## KLaMgBr6 in P-31c
r2SCAN+rVV10 results
electron effective mass for density of states calculations: 48 mₑ
conduction-band effective DOS at 300 K: 8.5e+21 cm⁻³
energy of the next conduction band above the lowest one: 0.00 eV
hole effective mass: 5.4 mₑ
effective hole mass for density of states calculations: 14 mₑ
NV (300 K): 1.2e+21 cm⁻³

## cubic BaZrO3 in Pm-3m, P_O defect, P doping level: 16.7%
DFT-PBEsol results
mean dopant-site bond length (CN = 2): 2.597 angstrom
atomic volume change ΔΩ/Ω0: 11.28 %

## Y6AuZn5 in Cmmm
DFT-r2SCAN results
CIE L*: 75
CIELAB a* (+ red, − green): 1
CIELAB b*: 1
chroma in the CIE L*a*b* colour space: 1

## cubic CdS(110) on an AlInP2(100) [zincblende (110)] substrate
r2SCAN+rVV10 results
remark: not checked against measurements
valence band offset Ev(CdS) − Ev(AlInP2): -0.82 eV
conduction band offset Ec(CdS) − Ec(AlInP2): -1.10 eV

## RbKGeSe2S in C2/m
r2SCAN+rVV10 results
E_hull: 2 meV per atom
cohesion energy: 3.43 eV per atom
density ρ: 3.48 g/cm^3

## RhAsS in Pca2_1
HSE06 with spin–orbit coupling results
intrinsic charge-carrier density (ni, 900 K): 3.3e+15 cm⁻³

## Mg3PdO2(BO3)2 in C2/m
DFT-r2SCAN results
low-frequency dielectric constant: 9.1

## Hg2SnGeAs4 in I-4
r2SCAN+rVV10 results
main component Vzz of the EFG tensor at Sn: -0.52 ×10²¹ V/m²
quadrupole asymmetry parameter for tin: 0.00
quadrupole asymmetry parameter for germanium: 0.00

## SrB5O7F3 in Cmc2_1
DFT-r2SCAN results
phonon frequency ω of the mode with the highest Raman intensity: 86 1/cm
area % of the strongest Raman peak: 10
Raman scattering efficiency of the most intense mode: 5.1 ×10⁻⁹ per cm per sr
total Raman efficiency S_tot: 51 ×10⁻⁹ per cm per sr
directionally averaged high-frequency permittivity: 2.31

## Ti4CoBi2 (101) surface in I4/mcm, thickness t = 4.4 Å
HSEsol results
remark: doubtful
theoretical minimum direct energy gap: 0.315 eV

## Pd2AgSb in P4/mmm
DFT-PBEsol results
ΔEf: -0.26 eV per atom

## Ba2CrWO6 in I4/mmm
r2SCAN+U shifted to the HSE06 gap results
ordinary-ray index of refraction at a wavelength of 589 nm: 2.41
refractive index nc at 589 nm: 2.30

## ReSTe in F-43m, uniaxial strain ε = +1.5% along [110]
PET-OMAD-S (machine-learned potential) results
E_strain: 1.666 meV per atom
σ (uniaxial, tension positive): 1.693 GPa

## Al4C3(0001) grown on ThOTe(001)
r2SCAN+rVV10 results
separation work: 0.384 J/m^2
d_min (film–substrate): 3.02 angstrom
interface dipole (ID): -0.695 eV

## CrSbSe4 in C2/m
r2SCAN+rVV10 results
Cr 3d contribution to N(EF) in states per eV per Cr atom: 0.11
Sb 5s contribution to N(EF) in states per eV per Sb atom: 0.041
Sb 5p contribution to N(EF) in states per eV per Sb atom: 0.020
Se 4p contribution to N(EF) in states per eV per Se atom: 0.23

## Ba6BiB3S12 in P2_1/c
BEEF-vdW results
ΔEf: -1.50 eV per atom

## Zr2PdCu3Al2 in P3m1
DFT-r2SCAN results
Re εr at 633 nm wavelength: 7.9
imaginary part of the dielectric constant at a wavelength of 633 nm: 19

## CeCl3·7H2O in P-1
r2SCAN+rVV10 shifted to the HSE06 gap results
photon energy hν at the 1 per micron onset of direct absorption: 7.82 eV
theoretical absorption onset relative to the band gap: 3.06 eV
photon energy hν at the 10 per micron onset of direct absorption: 8.79 eV
linear absorption coefficient (direct transitions, 589 nm): 0.00 per μm
limiting efficiency of a 0.5-micrometre-thick solar cell based on the direct absorption spectrum: 0.0 %

## ordered PtTe0.5Se0.5 in R3m
r2SCAN+rVV10 results
plasma frequency: 5.93 eV
RMS Fermi velocity: 7.73 ×10⁵ m/s
λ × ρ0: 11.2 ×10⁻¹⁶ Ω m²
lowest plasma frequency ωp: 4.72 eV
maximum Drude plasma frequency: 6.45 eV
product of resistivity and electron mean free path along the most favourable axis: 9.59 ×10⁻¹⁶ Ω m²

## RbFe(SeO3)(SeO4) in R-3m
r2SCAN+U shifted to the HSE06 gap results
photon energy hν at the 1 per micron onset of direct absorption: 3.78 eV
theoretical absorption onset relative to the band gap: 0.11 eV
photon energy hν at the 10 per micron onset of direct absorption: 4.00 eV
linear absorption coefficient (direct transitions, 589 nm): 0.00 per μm
limiting efficiency of a 0.5-micrometre-thick solar cell based on the direct absorption spectrum: 0.4 %

## Na2FeAlSi4O12 in C2
r2SCAN+U results
elastic shear modulus: 78 GPa
Young's modulus: 195 GPa

## Zr3TeCl7 in P3m1
r2SCAN+rVV10 results
main component Vzz of the EFG tensor at Zr: -2.55 ×10²¹ V/m²
quadrupole asymmetry parameter for zirconium: 0.17
unsigned quadrupole coupling constant (QCC) of Zr: 10.8 MHz
highest nuclear quadrupole resonance frequency of zirconium: 3.23 MHz
main component Vzz of the EFG tensor at Te: 3.56 ×10²¹ V/m²
quadrupole asymmetry parameter for tellurium: 0.04

## CdAs2 in I4_122, for T = 300 K
r2SCAN+rVV10 results
κph ∥ a: 2.7 W m⁻¹ K⁻¹
lattice thermal conductivity along [010]: 2.7 W m⁻¹ K⁻¹
κ_lat (c axis): 5.5 W m⁻¹ K⁻¹

## AgBi2InS5 in Cmc2_1, Sr_Ag defect
DFT-HSE06 results
(0/+1) charge transition level above the VBM: 1.86 eV
(0/+1) charge transition level below the CBM: 0.00 eV

## Y2FeCoAl4 in Amm2
DFT-r2SCAN results
ΔEf: -0.41 eV per atom

## HfGe2O6 in C2/c
DFT-HSE06 results
theoretical minimum direct band gap: 5.93 eV

## Hf6ON in P-31c
DFT-r2SCAN results
plasma frequency: 1.99 eV
RMS Fermi velocity: 2.02 ×10⁵ m/s
λ × ρ0: 27.7 ×10⁻¹⁶ Ω m²
lowest plasma frequency ωp: 1.77 eV
maximum Drude plasma frequency: 2.38 eV
product of resistivity and electron mean free path along the most favourable axis: 21.5 ×10⁻¹⁶ Ω m²

## Ca6Mg5Al in Immm
DFT-r2SCAN results
C11: 61.9 GPa
C12: 23.8 GPa
C13: -0.3 GPa
C22: 37.8 GPa
C23: 24.3 GPa
C33: 60.6 GPa

## Hf2Co3Ge in P6_3/mmc
DFT-PBEsol results
volume per atom: 13.5 A^3/atom

## SrB6 in Pm-3m, (100) surface, ending in half a plane of Sr over B
DFT-r2SCAN results
WF: 3.08 eV
experiment: SrB6 (Pm-3m): work function = 2.67 eV (thermionic emitter)

## RbInO2 in R-3m, uniaxial strain ε = +3% along [0001]
DFT-PBEsol results
E_strain: 6.056 meV per atom
σ (uniaxial, tension positive): 4.501 GPa

## Cs2RbEuF6 in P2_1/c
DFT-r2SCAN results
site-projected magnetic moment of Eu: 5.87 μ_B